| Compound | Symmetry | Case | Functional | Remark | Result | observed |
|---|---|---|---|---|---|---|
| Ti3SnO7 (titanium tin oxide) | P2_1/m | - | DFT-r2SCAN | - | isotropic average of the electronic dielectric tensor 6.27 | - |
| Ca2CoPdN (calcium cobalt palladium nitride) | P4/mmm | - | DFT-r2SCAN | - | ρλ along the worst axis 171 ×10⁻¹⁶ Ω m² | - |
| CaTe2O5 | P2_1/c | Ca-on-Te antisite, on the 4e position, fractional coordinates 0.35, 0.14, 0.49 | r2SCAN with HSE06 band edges | further charges may be stable | ZPL position for electron capture by a center of charge -1 2.68 eV; structural relaxation energy after a defect of charge -1 captures an electron 1.18 eV; average phonon energy for electron capture in charge state -1 55 meV; lower-bound estimate of the Huang–Rhys parameter S for electron trapping in charge state -1 21.6; classical barrier for nonradiative electron capture in the -1 charge state 0.48 eV; E_em (radiative e⁻ capture, initial charge -1) 1.50 eV | - |
| MgTi5Co6 | Immm | - | DFT-r2SCAN | - | 3d orbital population per Ti atom (occupied states) 3.0; E_F-referenced center of mass of the occupied Ti 3d partial DOS -2.33 eV; 3d orbital population per Co atom (occupied states) 7.8; E_F-referenced center of mass of the occupied Co 3d partial DOS -2.40 eV | - |
| CuV2Te4 | Pm | - | DFT-r2SCAN | - | T_ord (mean field) 714 K; Curie–Weiss temperature 712 K; spin-wave bandwidth 343 meV | - |
| Ta3VO8 (tantalum vanadium oxide) | Cm | - | r2SCAN+U | - | theoretical density 7.55 g/cm3 | - |
| Rb4CaPu3O8 (rubidium calcium plutonium oxide) | R-3m | - | DFT-r2SCAN | - | average volume per atom 18.0 Å³ per atom | - |
| Ta0.76Zr0.24O2.38 glass | - | - | DFT-r2SCAN | a learned potential made the glass | dielectric constant κ (static) 19.993 | - |
| RbMg2Zn2P3 | R-3m | - | DFT-r2SCAN | - | electron effective mass m* 0.13 m₀ | - |
| diamond-cubic silicon | - | diffusion of Si-site C via Si vacancies, net charge 0, unpaired electrons: 2 | RPA+ on HSE06's orbitals | If the spin changes on the way, to 0 unpaired electrons, the barrier in r2SCAN could be as low as 2.46 eV; If the spin changes on the way, to 0 unpaired electrons, the barrier in HSE06 could be as low as 2.37 eV; The program warned of gap_may_close and lost_moment; this method missed its lab check | migration energy for three-dimensional diffusion 2.47 eV | - |
| nickel chromite | Ima2 | - | DFT-HSE06 | - | calculated energy band gap 3.68 eV | NiCr2O4 (spinel, Fd-3m): optical gap = 1.8 eV (ceramic, 298 K, direct-transition plot, UV-Vis absorption) |
| Ag7PS6 | P2_13 | F-on-S substitution, Wyck. 12b, frac. coords. 0.11 0.62 0.12 | DFT-HSE06 | - | (+/-) thermodynamic transition level above the valence band edge 1.52 eV; (+/-) thermodynamic transition level below the conduction band edge 0.45 eV | - |
| LaGaSn | P3m1 | - | DFT-r2SCAN | - | mean atoms-in-molecules (AIM) basin volume for La 24.8 Å3; mean atoms-in-molecules (AIM) basin volume for Ga 23.9 Å3; mean atoms-in-molecules (AIM) basin volume for Sn 32.7 Å3 | - |
| ordered LiTa0.5Nb0.5O3 | R3 | Mo-on-Ta substitution | the study of a defect (r2SCAN, along one configuration coordinate) | - | defect luminescence FWHM at 300 K 0.70 eV; Huang-Rhys factor of the defect 12.4 | - |
| AgZnVO4 (silver zinc vanadium oxide) | I-4 | Ag-on-Zn antisite, equilibrated with the crystal's decomposition phases | r2SCAN with HSE06 band edges | further charges may be stable | formation energy in the 0 charge state with the Fermi level at the valence band maximum 1.17 eV; formation energy in the -1 charge state with the Fermi level at the valence band maximum 2.71 eV | - |
| Ca-Au compound Ca2Au3 | Immm | - | DFT-r2SCAN | - | spectral reflectance R(λ) at 450 nm 46 %; spectral reflectance R(λ) at 550 nm 57 %; spectral reflectance R(λ) at 633 nm 64 %; spectral reflectance R(λ) at 650 nm 63 % | - |
| C24H24O18Yb2 | P-1 | - | r2SCAN+rVV10 shifted to the HSE06 gap | - | 589 nm refractive index along an indicatrix axis inclined at 32° to b 1.55; index of refraction at 49° to the a-axis for a wavelength of 589 nm 1.65; refractive index (589 nm, 38° from c) 1.76 | - |
| Ca-Au-Ga compound Ca2Au3Ga | Cm | - | DFT-r2SCAN | - | Drude plasma frequency 4.21 eV; square root of the mean-square Fermi velocity 5.33 ×10⁵ m/s; interconnect figure of merit ρλ 16.6 ×10⁻¹⁶ Ω m²; smallest principal plasma frequency 3.35 eV; maximum Drude plasma frequency 5.04 eV; product of resistivity and electron mean free path along the most favourable axis 12.1 ×10⁻¹⁶ Ω m² | - |
| LiNdTi2O6 | Pmc21 | - | DFT-r2SCAN | - | Ti–O nearest-neighbor distance 1.82 Å; Li–O nearest-neighbor distance 2.06 Å; Nd–O nearest-neighbor distance 2.37 Å | - |
| La-Pt-In compound LaPtIn3 | I4mm | - | DFT-r2SCAN | - | interband imaginary permittivity ε″ at 3 eV 16; interband imaginary permittivity ε″ at 5 eV 6.0 | - |
| KAlO2 | Pbca | +0.8% biaxial strain in the (001) plane | DFT (LDA) | doubtful | orientationally averaged effective hole mass (harmonic average) 3.389 m₀ | - |
| Ba2LaTaO6 (barium lanthanum tantalum oxide) | C2/m | (11-1)-oriented surface, O-terminated, with 2 Ba beneath, from the bulk band edges | DFT-HSE06 | - | surface electron affinity (EA) -0.40 eV | - |
| SrLa2SbN | P4/mmm | Sb-121 Moessbauer spectrometry | r2SCAN+rVV10 | - | Sb IS vs. InSb 1.64 mm/s; Sb quadrupole coupling constant -0.46 mm/s; EFG tensor eigenvalue V_zz for Sb 1.06 ×10²¹ V/m²; EFG asymmetry parameter η at the Sb site 0.00 | - |
| ordered Ta0.25Nb0.75V2 | P3m1 | - | DFT-r2SCAN | - | ε_1 at 633 nm 3.9; dielectric loss factor ε″ at 633 nm wavelength 39 | - |
| PtC4O2N2H10Cl2 | P-1 | - | DFT-HSE06 | - | calculated energy band gap 4.32 eV | - |
| lanthanum calcium oxyborate | Cm | - | optB88-vdW | - | E_f -3.25 eV atom⁻¹ | - |
| ScAs5 (scandium arsenide) | P2_1/m | - | DFT-r2SCAN | - | average volume per atom 22.4 Å³ per atom | - |
| phosphorus trichloride | P6_3 | at p = 1.5 GPa | PET-MAD-S 1.6+D3(BJ) (machine-learned potential) | - | min. optical phonon freq. at Γ (imag. as negative) 63.67 cm-1 | - |
| TlGd2Cu3S5 | Cmcm | - | DFT-r2SCAN | - | average Tl Bader charge 0.67 e; average Gd Bader charge 1.86 e; average Cu Bader charge 0.46 e; average S Bader charge -1.15 e | - |
| ordered In0.5Ga0.5P | Cmmm | SL with (m, n) = (1, 1) | DFT-r2SCAN | - | average volume per atom 24.2 Å³ per atom | - |
| Y-Mg-Ag compound Y2Mg3Ag2 | C2/m | - | DFT-r2SCAN | - | L* 83; color coordinate a* -1; b* 6; chroma C* 6 | - |
| RbGaTe2 (rubidium gallium telluride) | I4/mcm | - | r2SCAN+rVV10 | - | calculated energy band gap 1.10 eV | - |